HSE06 gives MoSAt [No. 216] a theoretical band gap E_g of 1.23 eV. r²SCAN+rVV10 gives CuMnInSe₃ [No. 8] (calculated at 300 K) a median mean free path (MFP) of heat-conducting phonons of 98 nm, a median speed of heat-carrying phonons of 2.0 km/s and a median lifetime of heat-carrying phonons of 47 ps. HSE06 gives LiAg₂(BF₄)F₂ [No. 1] a theoretical band gap E_g of 3.59 eV. r²SCAN+rVV10 and r²SCAN gives CaAg₂SnSe₄ [No. 23] an effective LO phonon energy ħω_LO of 17 meV. r2SCAN gives ScSbO4 [I41md] a n(Sc 3d) per atom summed over filled states of 1.1, a Sc 3d-band center vs. VBM (occupied states) of -2.87 eV, a n(Sb 5s) per atom summed over filled states of 0.7, a Sb 5s-band center vs. VBM (occupied states) of -8.22 eV, a n(Sb 5p) per atom summed over filled states of 1.1 and a Sb 5p-band center vs. VBM (occupied states) of -4.87 eV. r²SCAN+rVV10 gives BaSrAuBi [F-43m] (remark: without LO-TO splitting) a highest phonon wavenumber at q = 0 (without LO–TO splitting) of 102 cm-1. r2SCAN predicts that K2NiF4-type Sr₂VO₄ has an elongation of the crystal's equilibrium form of 1, a particle flatness (Wulff model) of 1.27, a mean surface energy of the equilibrium morphology of 0.94 J m-2, an E_f of a 5 nm nanoparticle of -2.942 eV per atom and a sphericity of the equilibrium crystal shape of 0.91. r²SCAN+U gives SrMgCr(PO₄)₂ [No. 2] (calculated at 600 K) a 50% thermal conductivity accumulation frequency of 61 cm-1 and a 90% thermal conductivity accumulation frequency of 363 cm-1. HSE06+SOC gives hole carriers in NaCaAlF₆ [No. 150] (remark: The holes are so heavy that they may hop rather than move in bands, which the calculation assumes) a maximum S²σ/τ at 300 K of 2.3 ×10¹⁰ W/(m K² s), a maximum S²σ/τ at 600 K of 2.5 ×10¹⁰ W/(m K² s) and a maximum S²σ/τ at 900 K of 2.7 ×10¹⁰ W/(m K² s). r²SCAN+U predicts that Na-ordered P2-NaCo₂O₄ [No. 59] has an elastic constant C44 of 21.7 GPa, an elastic constant C55 of 103 GPa and an elastic constant C66 of 15.5 GPa. HISS gives MgGa₂SnN₄ [No. 25] a bulk modulus B of 173 GPa. r2SCAN gives Ti₆VGa₅ [No. 10] a maximum spin moment within an atomic sphere of 1.78 μB. PBEsol gives Hf₂CN (110) [No. 129] (9.1 Å slab) a surface energy per unit area of 1.76 J m-2. optPBE-vdW gives Ti₃FeN (110) [No. 63] (5.7 Å slab) (remark: doubtful: it includes the strain energy of another functional's geometry) a surface energy per unit area of 2.32 J m-2. HSE06+SOC predicts that hole carriers in Mg₂PdO₄ [No. 74] has a maximum S²σ/τ at 300 K of 15 ×10¹⁰ W/(m K² s), a maximum S²σ/τ at 600 K of 34 ×10¹⁰ W/(m K² s) and a maximum S²σ/τ at 900 K of 47 ×10¹⁰ W/(m K² s). HSE06 predicts that a substitutional arsenic impurity at the aluminum site (As_Al) in glassy Zr₂Al₂O₇ (site-averaged) (remark: this method failed its lab check; a learned potential made the glass) has a transition level ε(2+/+) measured from the VBM of 3.08 eV, a transition level ε(2+/+) measured down from the CBM of 2.19 eV, a transition level ε(+/0) measured from the VBM of 1.75 eV, a transition level ε(+/0) measured down from the CBM of 3.52 eV, a transition level ε(0/-) measured from the VBM of 4.60 eV and a transition level ε(0/-) measured down from the CBM of 0.67 eV. r2SCAN predicts that Y₈C₃Se₃S [No. 166] has a V_zz at the C nucleus of -0.36 ×10²¹ V/m², an electric field gradient asymmetry η at the carbon nucleus of 0.41, a V_zz at the Se nucleus of -4.45 ×10²¹ V/m², an electric field gradient asymmetry η at the selenium nucleus of 0.17, a V_zz at the S nucleus of -0.13 ×10²¹ V/m² and an electric field gradient asymmetry η at the sulfur nucleus of 0.00. r2SCAN predicts that BaMo₂O₅(SeO₃)₂ [No. 36] (remark: signs depend on the cell's orientation) has an electrooptic constant r33 of 12.0 pm/V, an electrooptic constant r51 of 3.22 pm/V, an electrooptic constant r23 of -2.44 pm/V, an electrooptic constant r42 of -1.00 pm/V and an electrooptic constant r13 of -0.41 pm/V. r2SCAN predicts that AlRuO₄ [No. 14] has an average volume per atom of 9.8 Å³ per atom. SevenNet-l3i5 (machine-learned potential) gives TaVGe [No. 139] a lowest Γ-point phonon frequency excluding acoustic modes (imaginary reported as negative) of 80.89 cm-1. r2SCAN predicts that BaMg₂Zn₂ [No. 139] has a hyperbolic bandwidth of 0.00 eV and an average interband ε₂ between 800 and 2500 nm of 24. PBEsol predicts that La₆InPb₂ [No. 189] has an average volume per atom of 32.6 Å³ per atom. r²SCAN+SOC predicts that n-type carriers in AgPdRhO₄ [No. 74] (remark: The undoped crystal's own electrons and holes change the coefficient by 10 μV/K or more up to 10¹⁸ per cm³ at 300 K, up to 10¹⁹ at 600 K and up to 10²⁰ at 900 K, and the second set's often at heavier doping and lower temperature too. Those values hang on the gap, and on giving electrons and holes the same relaxation time. r2SCAN usually makes a gap too narrow. HSE06 gives these bands a gap of 1.21 eV) has a thermopower at 300 K for a doping level of 1e+18 cm⁻³ of -406 uV/K, a thermopower at 300 K for a doping level of 1e+19 cm⁻³ of -267 uV/K, a thermopower at 300 K for a doping level of 1e+20 cm⁻³ of -141 uV/K and a thermopower at 300 K for a doping level of 1e+21 cm⁻³ of -65 uV/K. r²SCAN+rVV10 predicts that PbMgSnBr₆ [No. 102] has an E above hull of 71 meV atom⁻¹, an atomization energy per atom of 3.05 eV per atom, a ρ of 4.63 g/cm3 and an E_form (SOC) of -1.091 eV per atom.